scheelite-type potassium pertechnetate, barium replacing potassium (BaK) by r2SCAN with HSE06 band edges (remark: further charges may be stable; Its formation energy is below zero at every Fermi level, so either the crystal takes up this defect in bulk, or a competing phase that would limit it isn't listed) => zero-phonon line for hole capture in charge state 0 3.33 eV, Franck–Condon shift for hole capture at charge 0 0.86 eV, mean phonon energy ħω for hole capture at q = 0 82 meV, Huang–Rhys factor S (lower bound, hole capture, q = 0) 10.5, classical hole capture barrier (q = 0) 1.79 eV, E_em (radiative h⁺ capture, initial charge 0) 2.47 eV
K4AgPu3Se8 [R-3m] by r2SCAN+rVV10 => abs(m_spin) on Pu (SOC) 4.27 Bohr magnetons, net spin moment μ_S from a spin-orbit calculation 12.60 μB per formula unit
In2AlCrSe6 [C2/c] by r2SCAN meta-GGA => density-of-states mass of conduction electrons 1.9 m0, 300 K effective density of conduction-band states N_C 6.7e+19 cm⁻³, E(next same-spin CB) − E(lowest CB) 0.16 eV, valence-band hole effective mass 0.90 m0, hole density-of-states effective mass 1.3 m0, valence band effective density of states N_v at 300 K 3.9e+19 cm⁻³
Pt2GaSn [P-6m2] by r2SCAN meta-GGA => 450 nm reflectance 49 %, 550 nm reflectance 59 %, 633 nm reflectance 59 %, 650 nm reflectance 59 %
Ti6O [P-31m] by r2SCAN meta-GGA => 450 nm reflectance 56 %, 550 nm reflectance 57 %, 633 nm reflectance 56 %, 650 nm reflectance 57 %
Y2Pd4Ga3Ge [P-4m2] by r2SCAN meta-GGA => volume 18 Å³ per atom
Li5ReO6 [C2/m], N on O's site, site 4i at 0.27 0 0.73 by r2SCAN with HSE06 band edges => number of unpaired electrons (q = +3) 2, number of unpaired electrons (q = +2) 1, number of unpaired electrons (q = +1) 0.00, number of unpaired electrons (q = -1) 0.00
Y5TaRu6 [Immm] by r2SCAN meta-GGA => elastic constant C11 215 GPa, elastic constant C12 76.8 GPa, elastic constant C13 117 GPa, elastic constant C22 245 GPa, elastic constant C23 79.7 GPa, elastic constant C33 210 GPa
AuGe [Fddd] by r2SCAN meta-GGA => lightness (L*) 91, a* coordinate in CIELAB color space 0.00, CIELAB b* (+ yellow, − blue) 1, C* (CIELAB color) 1
In5P2As3 [I-4m2] by r2SCAN+D4 => average electron effective mass 0.03 m0
BaGa2H2 [P-3m1] by r2SCAN meta-GGA => barium 5p occupation number per atom 6.0, barium 5p band centre (filled states only, Fermi level at zero) -13.92 eV, gallium 4s occupation number per atom 1.1, gallium 4s band centre (filled states only, Fermi level at zero) -6.87 eV, gallium 4p occupation number per atom 2.4, gallium 4p band centre (filled states only, Fermi level at zero) -3.10 eV
Ba2PrSbO6 [Fm-3m] by HSE06 hybrid DFT (remark: 4f levels left out) => calculated E_g (direct) 5.69 eV, calculated E_g (with SOC) 5.69 eV, calculated SOC-corrected minimum direct gap 5.69 eV
Ag2CdGeTeSe3 [Cm], nitrogen replacing tellurium (NTe), growth conditions giving the lowest defect formation energy by r2SCAN+rVV10 with HSE06 band edges => formation energy E_f of the defect with charge 0 for a Fermi level at the top of the valence band 3.35 eV, formation energy E_f of the defect with charge -1 for a Fermi level at the top of the valence band 3.38 eV
CaRu2As2 [I4/mmm] by r2SCAN meta-GGA => D_calc 7.19 g/cc, cohesive energy 4.82 eV atom⁻¹, electronic density of states at the Fermi level N(E_F) 0.268 per eV per atom
C9H10O4 [P2_1] by r2SCAN meta-GGA => r²SCAN bandgap excluding SOC 3.88 eV
La4NiRh [P2_1/m] by r2SCAN meta-GGA => unscreened intraband plasma energy 3.11 eV, minimum unscreened ħω_p over polarizations 2.66 eV, energy of the lowest plasmon mode 10.76 eV, localised surface plasmon Q factor (−ε_1/ε_2) for 633 nm light 0.29, fraction of incident sunlight absorbed by an opaque specimen 38 %, daylight transmission at 10 nm thickness 27 %
Sr2TiMoO6 [C2/m] by r2SCAN+U => hole effective mass perpendicular to the bc plane 3.0 m0, b-axis hole effective mass 4.8 m0, hole mass parallel to the c-axis 7.5 m0
Sc6Sn2O [Fm-3m] by r2SCAN meta-GGA => logarithmic derivative of the magnetic moment with respect to volume 0.54, modulus of hydrostatic compression 85.3 GPa
tetragonal BaTiO3(110) with a PtCoO2(01-12) overlayer by r2SCAN+rVV10 => d_min (film–substrate) 1.87 Å, interface dipole 1.32 eV
NiCrTe4 [C2/m] by r2SCAN+rVV10 => minimum nickel–tellurium bond distance d_min 2.59 Å, minimum chromium–tellurium bond distance d_min 2.68 Å
Ni4Pd [Immm] by r2SCAN meta-GGA => mean imaginary part of the interband dielectric function from 800 to 2500 nm 39
FeCoNi2 [I4/mmm] by r2SCAN meta-GGA => density of states at the Fermi level 0.58 per eV per atom
La6As3PS2 [C2/m] by r2SCAN+rVV10 => lightness (L*) 61, a* coordinate in CIELAB color space -2, CIELAB b* (+ yellow, − blue) 0.00, C* (CIELAB color) 2
Na2CdTiO4 [I-4] by MS-PBEl => reciprocal of the direction-averaged inverse hole effective mass 3.053 m0
BaPdSn3(112) slab [I4mm], Pd-terminated, with BaSn2 beneath by r2SCAN meta-GGA => work function 3.6 eV
DyCoSi3 [I4mm] by HSE06 hybrid DFT => DOS near E_F (about ±0.2 eV) 0.834 states/eV per atom, spin polarization near E_F -74.77 %, highest spin magnetic moment among all atomic sites 4.694 Bohr magnetons
Au3CuSn3 [R-3] by HSE06 hybrid DFT => ΔE_f 0.0 eV atom⁻¹
Hf2AsP [P63/mmc] by r2SCAN meta-GGA => mean imaginary part of the interband dielectric function from 800 to 2500 nm 34
Sc3MgAu4 [R-3m] by r2SCAN meta-GGA => hyperbolic spectral bandwidth Δ(ħω) 0.00 eV, mean imaginary part of the interband dielectric function from 800 to 2500 nm 31
Ca3Al3N5 [P-1], at 600 K by r2SCAN meta-GGA => phonon thermal conductivity along the a axis 3.4 W/mK, b-axis lattice thermal conductivity 2.8 W/mK, κ_L along c 3.3 W/mK
YPdPtAu [Pmmm] by r2SCAN meta-GGA => electronic density of states N(E_F) with SO coupling 0.16 per eV per atom
Sn6PTe3S2 [C2/m] by r2SCAN+rVV10 => electronic density of states N(E_F) with SO coupling 0.30 per eV per atom